DFT results

Formula; Symmetry; Method; Calculated energy gap including spin-orbit interaction [eV]
Ca4AuBiO; I4mm; HSE06 hybrid DFT; 0.00
Nb₄SbS₈; No. 194; HSE06 hybrid DFT; 0.00